[r2SCAN] Fe2Co3 (I4/mmm, No. 139), interstitial zinc atom (remark: with one Co atom pushed out of its site): single-Zn insertion potential = -2.61 V, relaxation volume of one Zn interstitial = 20.4 Å³